Computed values

## CuCr2Te4 (space group Fd-3m)
PBEsol results
plasma energy (carriers by spin, majority): 1.4 eV
states at Fermi level (carriers by spin, majority): 0.37 per eV per atom
electron phonon coupling lambda (carriers by spin, majority): 0.64
transport electron phonon coupling (carriers by spin, majority): 0.66
plasma energy (carriers by spin, minority): 1.5 eV
states at Fermi level (carriers by spin, minority): 0.084 per eV per atom

## SrCa₂AgN (space group P4/mmm)
r²SCAN+rVV10 results
formation energy: -0.57 eV per atom

## KYS$_2$ (space group R$\bar{3}$m), n-type carriers
r²SCAN + spin-orbit coupling results
Seebeck coefficient at 300 K (doping 1e+18 per cm³): -541 μV/K
Seebeck coefficient at 300 K (doping 1e+19 per cm³): -344 μV/K
Seebeck coefficient at 300 K (doping 1e+20 per cm³): -161 μV/K
Seebeck coefficient at 300 K (doping 1e+21 per cm³): -45 μV/K

## TiF$_4$ (space group P2$_1$/c)
r²SCAN+rVV10 results
volume: 12.3 Å³ per atom

## Rb$_3$Sc$_3$PaTe$_8$ (space group R$\bar{3}$m)
r²SCAN+rVV10 results
nearest neighbours (Sc–Te): 2.95 Å
nearest neighbours (Pa–Te): 3.09 Å
nearest neighbours (Rb–Te): 3.61 Å

## amorphous Ge36As25Te39
r²SCAN with HSE06's shift results
remark: a learned potential made the glass; this method failed a lab check: Tauc gap, between like materials
computed Tauc gap: 0.509 eV

## Ba$_3$SnAs$_4$ (space group Pnma)
r²SCAN+rVV10 results
hole mass (along b): 0.22 m_e
hole mass (along a): 0.90 m_e
hole mass (along c): 1.2 m_e

## AgClF2 (space group P-1)
r²SCAN+rVV10 results
electrons per atom (filled shells, Ag 4d): 9.3
band centre from the valence band top (filled shells, Ag 4d): -2.51 eV
electrons per atom (filled shells, Cl 3p): 4.8
band centre from the valence band top (filled shells, Cl 3p): -2.11 eV
electrons per atom (filled shells, F 2p): 5.6
band centre from the valence band top (filled shells, F 2p): -3.43 eV

## Li$_2$B$_2$O$_4$(OH)$_4$ (space group P2$_1$/c)
r²SCAN+rVV10 results
electrons per atom (filled shells, H 1s): 0.4
band centre from the valence band top (filled shells, H 1s): -6.84 eV
electrons per atom (filled shells, B 2p): 1.0
band centre from the valence band top (filled shells, B 2p): -5.85 eV
electrons per atom (filled shells, O 2p): 4.7
band centre from the valence band top (filled shells, O 2p): -3.60 eV

## ordered Sc$_{0.25}$Ga$_{0.5}$Al$_{0.25}$N (space group Amm2), +1.5% [100] uniaxial strain, lateral dimensions fixed
GW (G0W0 from r²SCAN) results
computed smallest direct gap: 3.990 eV

## BaBF5 (space group Pmn21), +1.5% biaxial strain in the (001) plane, other dimensions held
HSE06+BSE results
binding energy of the lowest direct exciton: 2.088 eV
energy of the lowest bright exciton: 7.629 eV
refractive index at 589 nm with excitons: 1.505

## ordered Hf$_{0.25}$Zr$_{0.75}$O$_2$ (space group I$\bar{4}$2m), Al$_{Hf}$
HSE06 results
remark: further charges may be stable
transition level above valence band (+3/+1): 1.03 eV
transition level below conduction band (+3/+1): 4.81 eV
transition level above valence band (+1/-1): 1.51 eV
transition level below conduction band (+1/-1): 4.33 eV

## Sr$_5$LaTe$_6$ (space group C2/m)
r²SCAN+rVV10 results
plasma frequency: 2.35 eV
rms Fermi velocity: 5.47 ×10⁵ m/s
resistivity times mean free path: 50.0 ×10⁻¹⁶ Ω m²
lowest plasma frequency: 2.24 eV
highest plasma frequency: 2.52 eV
resistivity times mean free path along best axis: 43.4 ×10⁻¹⁶ Ω m²

## melt-quenched amorphous 61.3Al$_2$O$_3$–19.4SiO$_2$–19.4ZrO$_2$ (mol%)
r²SCAN+rVV10 results
remark: a learned potential made the glass
harmonic heat capacity (100 K): 0.212 J/(g K)
harmonic heat capacity (150 K): 0.366 J/(g K)
harmonic heat capacity (200 K): 0.501 J/(g K)
harmonic heat capacity (250 K): 0.612 J/(g K)
harmonic heat capacity (300 K): 0.699 J/(g K)
harmonic heat capacity (400 K): 0.821 J/(g K)

## ordered Ga$_{0.5}$Al$_{0.5}$As$_{0.75}$Sb$_{0.25}$ (space group Fmm2)
PBEsol results
bulk modulus: 65 GPa

## CuCo$_3$Sn$_2$S$_8$ (space group Imm2)
r²SCAN results
states at the Fermi level: 0.12 per eV per atom

## AgInSiS$_4$ (space group I$\bar{4}$)
r²SCAN results
isochoric specific heat at 298 K: 0.404 J/(g K)

## Ca$_2$NiIr$_2$ (space group Immm), 193Ir Mössbauer spectroscopy
r²SCAN results
isomer shift against Ir metal (Ir): 2.34 mm/s

## YGa2Bi (space group P4/mmm)
r²SCAN results
mean Bader basin volume (Y): 16.6 Å³
mean Bader basin volume (Ga): 22.7 Å³
mean Bader basin volume (Bi): 30.4 Å³

## C$_6$Cl$_2$N$_2$S$_4$ (space group P2$_1$/c)
LDA results
hole mass (harmonic mean over directions): 3.464 m_e

## La$_{11}$YRu$_{36}$Si$_{23}$C (space group Amm2)
r²SCAN results
formation energy: -0.65 eV per atom

## ErCuAl (space group P$\bar{6}$2m)
r²SCAN results
states at the Fermi level per eV per atom of its element (Er 5d): 0.85
states at the Fermi level per eV per atom of its element (Cu 3d): 0.093
states at the Fermi level per eV per atom of its element (Al 3p): 0.51

## Co1 O6 Sr2 W1 (space group C2/m)
r²SCAN+U shifted to the HSE06 gap results
refractive index at 589 nm (at 56° from a): 2.22
refractive index at 589 nm (along b): 2.23
refractive index at 589 nm (at 21° from c): 2.23

## ordered K$_{0.25}$Na$_{0.25}$Li$_{0.5}$BeP (space group C2/m)
PET-OMAD-S (machine-learned potential) results
formation energy: -0.48 eV per atom

## PbBr3 (space group C2/m), +3.38% shear strain between [100] and [010]
r²SCAN+rVV10 results
computed smallest direct gap: 2.229 eV

## CuZn$_2$SbSe$_4$ (space group I$\bar{4}$2m)
r²SCAN+rVV10 results
distance to the next valence band: 0.88 eV

## VSnSb (space group Fmmm)
r²SCAN results
states at the Fermi level: 0.34 per eV per atom

## AlCo3 (space group Pm-3m), -1.5% biaxial strain in the (001) plane
PET-OMat-S (machine-learned potential) results
energy relative to the unstrained cell: 1.565 meV/atom
mean in-plane stress, positive in tension: -1.593 GPa

## AgInSe$_{1.8}$Te$_{0.2}$ (space group I$\bar{4}$2d), randomly mixed alloy
r²SCAN+rVV10 results
mean nearest neighbour distances (Ag–Te): 2.76 Å
mean nearest neighbour distances (Ag–Se): 2.64 Å
mean nearest neighbour distances (In–Te): 2.77 Å
mean nearest neighbour distances (In–Se): 2.60 Å

## Rb$_2$HfBr$_2$F$_4$ (space group I4/mmm)
r²SCAN+rVV10 results
energy above hull: 61 meV/atom
cohesive energy: 4.76 eV/atom
density: 4.17 g/cm³
formation energy with spin-orbit coupling: -3.107 eV/atom

## Zr$_2$Rh (space group I4/mmm)
r²SCAN results
volume: 19.3 Å³ per atom

## MgZrN$_2$ (space group Pnma)
r²SCAN + spin-orbit coupling results
undoped conductivity over relaxation time (a, 900 K): 5.6e-05 ×10¹⁸ per Ω m s
undoped conductivity over relaxation time (b, 900 K): 0.00022 ×10¹⁸ per Ω m s
undoped conductivity over relaxation time (c, 900 K): 4e-05 ×10¹⁸ per Ω m s